Calculated properties

Q: What does PBE+D3(BJ) give for trigonal WSnSeTe3 (P3m1)?
A: The unit cell volume (6 atoms) is 152.1 Å³.

Q: What does vdW-DF2 give for monoclinic Hf10PdPt (C2/m)?
A: The cell volume V (Z = 2) is 523.2 Å³ and the volume per atom is 21.80 Å³.

Task: estimate the r2SCAN result for Hg3Se2Te (P63mc).
Answer: cell volume V 380.0 Å³ and number of formula units Z 2

Q: What does optB88-vdW give for hexagonal NbB2?
A: The volume of the conventional unit cell is 28.21 Å³ and the number of atoms in the cell is 3.

Task: estimate the PBEsol result for trigonal Hf2Zr3TiN6 (P3m1).
Answer: unit cell volume (12 atoms) 135.0 Å³

Task: estimate the r2SCAN result for tetragonal Ti3Co2Cu (P4/mmm).
Answer: unit-cell volume 82.26 Å³, number of atoms in the cell 6 and volume per atom 13.71 Å³

Q: What does r2SCAN give for L10 FePt (P4/mmm)?
A: The unit cell volume (2 atoms) is 27.80 Å³ and the volume per atom is 13.90 Å³.

Q: What does PBE give for rutile HfO2 (P42/mnm)?
A: The cell volume V is 76.14 Å³ and the number of atoms in the cell is 6.

Task: estimate the r2SCAN result for tetragonal CuInSe2 (P-4m2).
Answer: unit-cell volume (Z = 1) 98.37 Å³ and volume per atom 24.59 Å³

Q: What does vdW-DF-cx give for rhombohedral LaBr2 (R3m)?
A: The unit cell volume (hexagonal axes, Z = 3) is 295.6 Å³ and the volume per atom is 32.84 Å³.

Q: What does r2SCAN give for cubic Pa3P4 (I-43d)?
A: The unit-cell volume is 570.1 Å³ and the number of atoms in the cell is 28.

Q: What does PET-MAD-S 1.6 (machine-learned potential) give for cubic Cs2SiF6 (Fm-3m)?
A: The unit-cell volume (36 atoms) is 700.7 Å³ and the volume per atom is 19.47 Å³.

Task: estimate the PBEsol result for monoclinic Cs2HfCl4Br2 (C2/m).
Answer: unit cell volume 571.7 Å³ and number of formula units Z 2

Task: estimate the r2SCAN result for monoclinic Sr4Ti2Ge3O10 (C2/m).
Answer: unit-cell volume (Z = 2) 503.1 Å³

Task: estimate the SevenNet-0 (machine-learned potential) result for tetragonal SnO2 (I4/m).
Answer: unit-cell volume 376.4 Å³, number of formula units Z 8 and volume per atom 15.68 Å³

Q: What does r2SCAN give for trigonal Pd9In2Sn (P-3m1)?
A: The cell volume V (12 atoms) is 192.8 Å³ and the volume per atom is 16.07 Å³.

Q: What does LDA give for tetragonal K2Ga3 (I4/mmm)?
A: The unit-cell volume is 506.0 Å³ and the number of formula units Z is 4.

Q: What does r2SCAN give for tetragonal MnCoB (P4/mbm)?
A: The cell volume (12 atoms) is 113.0 Å³.

Task: estimate the PBEsol result for Sc6RuSe2 (P-62m).
Answer: cell volume V (9 atoms) 174.2 Å³ and volume per atom 19.36 Å³

Task: estimate the PBEsol result for tetragonal PdPt2Cu (P4/mmm).
Answer: cell volume V 56.17 Å³, number of formula units Z 1 and volume per atom 14.04 Å³

Task: estimate the r2SCAN result for monoclinic Cu2ZnSiTeSe3 (Cm).
Answer: unit cell volume (Z = 2) 358.7 Å³

Q: What does PET-OMat-S (machine-learned potential) give for Na2ZnSnCl6 (R3)?
A: The unit cell volume (hexagonal axes) is 779.7 Å³ and the number of formula units Z is 3.

Q: What does r2SCAN give for CrMnGaC (P63mc)?
A: The cell volume is 92.40 Å³ and the number of formula units Z is 2.

Task: estimate the HSE06 result for tetragonal PuOs2Sn2 (I4/mmm) (remark: doubtful: it relaxed to a cell whose proportions differ from the given one's by over 8%).
Answer: unit cell volume 216.3 Å³ and number of atoms in the cell 10